When LaCoSi (space group P4/nmm, #129) (double counting: fixed, bands: pbesol, kelvin: 600) is calculated with PBEsol+DMFT at 600 K with a fixed double counting, the minimum of the magnetic-ion character at the VBM and at the CBM (DMFT, 0 if gapless or if the gap is set by a wide band) is 0.00 % and the electronic heat capacity coefficient by DMFT is 11.4 mJ/(mol K²). When Fe2Co2Al7 (space group C2/m, #12) is calculated with PBEsol+DMFT at 600 K with a fixed double counting, the minimum of the magnetic-ion character at the VBM and at the CBM (DMFT, 0 if gapless or if the gap is set by a wide band) is 0.00 % and the electronic heat capacity coefficient by DMFT is 40.0 mJ/(mol K²). We ran PBEsol+DMFT at 600 K with a fixed double counting on GdCoGa5 (space group P4/mmm, #123) and found that its minimum of the magnetic-ion character at the VBM and at the CBM (DMFT, 0 if gapless or if the gap is set by a wide band) is 0.00 % and its electronic heat capacity coefficient by DMFT is 4.76 mJ/(mol K²). When L21 Cu2TiIn is calculated with PBEsol+DMFT at 600 K with a fixed double counting, the minimum of the magnetic-ion character at the VBM and at the CBM (DMFT, 0 if gapless or if the gap is set by a wide band) is 0.00 % and the electronic heat capacity coefficient by DMFT is 5.56 mJ/(mol K²). We ran PBEsol+DMFT at 600 K with a fixed double counting on Ta2Mn3Fe (space group Amm2, #38) and found that its minimum of the magnetic-ion character at the VBM and at the CBM (DMFT, 0 if gapless or if the gap is set by a wide band) is 0.00 % and its electronic heat capacity coefficient by DMFT is 51.0 mJ/(mol K²). When KTiTe2 (space group R-3m) (double counting: fixed, bands: pbesol, kelvin: 600) is calculated with PBEsol+DMFT at 600 K with a fixed double counting, the minimum of the magnetic-ion character at the VBM and at the CBM (DMFT, 0 if gapless or if the gap is set by a wide band) is 0.00 % and the electronic heat capacity coefficient by DMFT is 27.2 mJ/(mol K²). We ran r²SCAN+DMFT at 600 K with a fixed double counting on NdCoIn2 (space group Pmma, #51) (double counting: fixed, bands: r2scan, kelvin: 600) (remark: 4f levels left out) and found that its minimum of the magnetic-ion character at the VBM and at the CBM (DMFT, 0 if gapless or if the gap is set by a wide band) is 0.00 % and its electronic heat capacity coefficient by DMFT is 21.6 mJ/(mol K²). We ran r²SCAN+DMFT at 600 K with a fixed double counting on V5Fe4B2 (space group Cmmm, #65) (double counting: fixed, bands: r2scan, kelvin: 600) and found that its minimum of the magnetic-ion character at the VBM and at the CBM (DMFT, 0 if gapless or if the gap is set by a wide band) is 0.00 % and its electronic heat capacity coefficient by DMFT is 92 mJ/(mol K²). When ZrTiZn4 (space group F-43m, #216) (double counting: fixed, bands: r2scan, kelvin: 600) is calculated with r²SCAN+DMFT at 600 K with a fixed double counting, the minimum of the magnetic-ion character at the VBM and at the CBM (DMFT, 0 if gapless or if the gap is set by a wide band) is 0.00 % and the electronic heat capacity coefficient by DMFT is 31.2 mJ/(mol K²). When Ti4CN (space group P2_1/c, #14) is calculated with r²SCAN+DMFT at 600 K with a fixed double counting, the minimum of the magnetic-ion character at the VBM and at the CBM (DMFT, 0 if gapless or if the gap is set by a wide band) is 0.00 % and the electronic heat capacity coefficient by DMFT is 8.76 mJ/(mol K²). When Ni4AlSi3 (space group Pm, #6) is calculated with r²SCAN+DMFT at 600 K with a fixed double counting, the minimum of the magnetic-ion character at the VBM and at the CBM (DMFT, 0 if gapless or if the gap is set by a wide band) is 0.00 % and the electronic heat capacity coefficient by DMFT is 4.0 mJ/(mol K²). We ran r²SCAN+DMFT at 600 K with a fixed double counting on Ni2Cu3 (space group P-3m1, #164) (double counting: fixed, bands: r2scan, kelvin: 600) and found that its minimum of the magnetic-ion character at the VBM and at the CBM (DMFT, 0 if gapless or if the gap is set by a wide band) is 0.00 % and its electronic heat capacity coefficient by DMFT is 12.0 mJ/(mol K²).